{"compound": "Al₁₀Li₅N₂₀Nb₃V₂", "space_group": "P2₁", "method": "r2SCAN, an upper bound", "ferroelectric double-well depth [meV atom⁻¹]": 51.7}